{"formula": "Sn2CdTe3", "sg": "P-3m1", "xc": "DFT (PBEsol)", "unit cell volume [Å³]": 180.3, "number of formula units Z": 1}
{"formula": "copper (Cu)", "sg": "Fm3̄m", "xc": "RPBE", "unit-cell volume (4 atoms) [Å³]": 49.52}